{"compound": "Ca2Pt3AlGe4", "space_group": "P-4m2", "method": "DFT-r2SCAN", "DOS at EF with SOC [per eV per atom]": 0.38}
{"compound": "CsVSSe2", "space_group": "P-1", "method": "PBEsol+DMFT", "calculated band gap [eV]": 0.00}
{"compound": "C2H10CrN2O4", "space_group": "P212121", "method": "r2SCAN+U+rVV10", "C 2p orbital occupancy per atom": 2.9, "occupied C 2p band center relative to the valence band maximum [eV]": -4.53, "O 2p orbital occupancy per atom": 4.7, "occupied O 2p band center relative to the valence band maximum [eV]": -1.55}
{"compound": "wurtzite gallium nitride", "space_group": "P63mc, hexagonal", "system": "defect pair of a P-on-N substitution and a N self-interstitial", "method": "DFT-HSE06", "remark": "P_N–N_i(+3) has rearranged away from the named sites", "metastable (+4/+3) thermodynamic transition level above the valence band edge [eV]": 0.15, "metastable (+4/+3) thermodynamic transition level below the conduction band edge [eV]": 3.05, "metastable (+3/+2) thermodynamic transition level above the valence band edge [eV]": 1.89, "metastable (+3/+2) thermodynamic transition level below the conduction band edge [eV]": 1.31}